DFT results

RbAtF (I4/mmm, #139) by r2SCAN shifted to the HSE06 gap+SOC → calculated onset above band gap 0.53 eV, onset of direct absorption at 10 per μm 3.20 eV, direct absorption at 589 nm 2.6 per μm, efficiency of an ideal solar cell 0.5 μm thick by direct absorption 23.2 %
Ca$_{3}$Pm$_{2}$UN$_{6}$ (C2/m, #12) by r2SCAN shifted to the HSE06 gap (remark: 4f levels left out) → calculated onset above band gap 0.12 eV, onset of direct absorption at 10 per μm 2.94 eV, direct absorption at 589 nm 0.00 per μm, efficiency of an ideal solar cell 0.5 μm thick by direct absorption 10.3 %
Cs$_{3}$KAg$_{2}$F$_{9}$ (P$\bar{3}$m1, #164) by r2SCAN shifted to the HSE06 gap → calculated onset above band gap 0.04 eV, onset of direct absorption at 10 per μm 1.18 eV, efficiency of an ideal solar cell 0.5 μm thick by direct absorption 30.4 %
Ag$_{2}$InGaSe$_{4}$ (I$\bar{4}$, #82) by r2SCAN+rVV10 shifted to the HSE06 gap → calculated onset above band gap 0.13 eV, onset of direct absorption at 10 per μm 2.53 eV, direct absorption at 589 nm 6.6 per μm, efficiency of an ideal solar cell 0.5 μm thick by direct absorption 30.0 %
NaFe$_{2}$I$_{2}$Br$_{6}$ (P$\bar{1}$, #2) by r2SCAN+U+rVV10 shifted to the HSE06 gap → calculated onset above band gap 0.36 eV, onset of direct absorption at 10 per μm 2.31 eV, direct absorption at 589 nm 3.4 per μm, efficiency of an ideal solar cell 0.5 μm thick by direct absorption 20.9 %
SrS3 (P-421m) by r2SCAN shifted to the HSE06 gap → calculated onset above band gap 0.24 eV, onset of direct absorption at 10 per μm 3.82 eV, direct absorption at 589 nm 0.00 per μm, efficiency of an ideal solar cell 0.5 μm thick by direct absorption 7.3 %
Sr$_{2}$Cu$_{2}$ZrS$_{5}$ (C2/m, #12) by r2SCAN shifted to the HSE06 gap → calculated onset above band gap 0.26 eV, onset of direct absorption at 10 per μm 2.58 eV, direct absorption at 589 nm 3.2 per μm, efficiency of an ideal solar cell 0.5 μm thick by direct absorption 22.5 %
MgTiMo(PO$_{4}$)$_{3}$ (R3c, #161) by r2SCAN+U shifted to the HSE06 gap → calculated onset above band gap 0.05 eV, onset of direct absorption at 10 per μm 2.10 eV, efficiency of an ideal solar cell 0.5 μm thick by direct absorption 21.4 %
CuMg$_{30}$NbO$_{32}$ (P4/mmm, #123) by r2SCAN shifted to the HSE06 gap → calculated onset above band gap 2.13 eV, onset of direct absorption at 10 per μm 3.96 eV, direct absorption at 589 nm 0.00 per μm, efficiency of an ideal solar cell 0.5 μm thick by direct absorption 0.7 %
Yb$_{6}$IrO$_{12}$ (R$\bar{3}$, #148) by r2SCAN shifted to the HSE06 gap → calculated onset above band gap 0.13 eV, onset of direct absorption at 10 per μm 1.93 eV, direct absorption at 589 nm 22 per μm, efficiency of an ideal solar cell 0.5 μm thick by direct absorption 23.8 %
Cs$_{2}$PbSn$_{2}$S$_{4}$ (C2/m, #12) by r2SCAN+rVV10 shifted to the HSE06 gap → calculated onset above band gap 0.14 eV, onset of direct absorption at 10 per μm 2.24 eV, direct absorption at 589 nm 6.5 per μm, efficiency of an ideal solar cell 0.5 μm thick by direct absorption 28.8 %
Rb2KUBr8 (P2/m) by r2SCAN+U shifted to the HSE06 gap → calculated onset above band gap 0.06 eV, onset of direct absorption at 10 per μm 1.82 eV, direct absorption at 589 nm 1.6 per μm, efficiency of an ideal solar cell 0.5 μm thick by direct absorption 23.5 %
PdN$_{2}$F$_{3}$ (C2/m, #12) by r2SCAN+rVV10 shifted to the HSE06 gap → calculated onset above band gap 0.53 eV, onset of direct absorption at 10 per μm 2.74 eV, direct absorption at 589 nm 0.00 per μm, efficiency of an ideal solar cell 0.5 μm thick by direct absorption 7.3 %
Y$_{3}$Ti$_{3}$O$_{8}$Se$_{2}$ (P2$_{1}$/m, #11) by r2SCAN+U shifted to the HSE06 gap → calculated onset above band gap 0.52 eV, onset of direct absorption at 10 per μm 3.80 eV, direct absorption at 589 nm 0.39 per μm, efficiency of an ideal solar cell 0.5 μm thick by direct absorption 16.7 %
GeSb$_{4}$S$_{7}$ (P2$_{1}$/m, #11) by r2SCAN+rVV10 shifted to the HSE06 gap → calculated onset above band gap 0.20 eV, onset of direct absorption at 10 per μm 2.37 eV, direct absorption at 589 nm 3.2 per μm, efficiency of an ideal solar cell 0.5 μm thick by direct absorption 23.4 %
GdInSe2 (R-3m) by r2SCAN+rVV10 shifted to the HSE06 gap → calculated onset above band gap 0.91 eV, onset of direct absorption at 10 per μm 2.63 eV, direct absorption at 589 nm 1.6 per μm, efficiency of an ideal solar cell 0.5 μm thick by direct absorption 12.2 %
Li$_{2}$NiNpO$_{6}$ (P1, #1) by r2SCAN+U shifted to the HSE06 gap → calculated onset above band gap 0.18 eV, onset of direct absorption at 10 per μm 2.24 eV, direct absorption at 589 nm 2.0 per μm, efficiency of an ideal solar cell 0.5 μm thick by direct absorption 23.3 %
Na$_{2}$Pd$_{3}$O$_{4}$ (Immm, #71) by r2SCAN shifted to the HSE06 gap → calculated onset above band gap 0.83 eV, onset of direct absorption at 10 per μm 2.94 eV, direct absorption at 589 nm 0.010 per μm, efficiency of an ideal solar cell 0.5 μm thick by direct absorption 5.2 %
Na$_{2}$UTiSe$_{4}$ (P2/m, #10) by r2SCAN shifted to the HSE06 gap → calculated onset above band gap 0.03 eV, onset of direct absorption at 10 per μm 1.32 eV, direct absorption at 589 nm 29 per μm, efficiency of an ideal solar cell 0.5 μm thick by direct absorption 32.0 %
Rb$_{2}$VBr$_{4}$Cl$_{2}$ (I4/mmm, #139) by r2SCAN+U+rVV10 shifted to the HSE06 gap → calculated onset above band gap 0.39 eV, onset of direct absorption at 10 per μm 2.48 eV, direct absorption at 589 nm 0.52 per μm, efficiency of an ideal solar cell 0.5 μm thick by direct absorption 16.1 %
RhSbSe (Pca2$_{1}$, #29) by r2SCAN shifted to the HSE06 gap → calculated onset above band gap 0.41 eV, onset of direct absorption at 10 per μm 1.74 eV, direct absorption at 589 nm 24 per μm, efficiency of an ideal solar cell 0.5 μm thick by direct absorption 21.7 %
La$_{4}$PtN$_{2}$Te$_{2}$ (C2/m, #12) by r2SCAN+rVV10 shifted to the HSE06 gap → calculated onset above band gap 0.04 eV, onset of direct absorption at 10 per μm 1.98 eV, direct absorption at 589 nm 15 per μm, efficiency of an ideal solar cell 0.5 μm thick by direct absorption 31.6 %
ErW(CN)8·4H2O (P4/nmm) by r2SCAN+rVV10 shifted to the HSE06 gap (remark: 4f levels left out) → calculated onset above band gap 0.01 eV, onset of direct absorption at 10 per μm 2.02 eV, efficiency of an ideal solar cell 0.5 μm thick by direct absorption 4.4 %
RbNaOs2O8 (C2/m) by r2SCAN shifted to the HSE06 gap → calculated onset above band gap 0.00 eV, onset of direct absorption at 10 per μm 2.54 eV, direct absorption at 589 nm 5.2 per μm, efficiency of an ideal solar cell 0.5 μm thick by direct absorption 21.6 %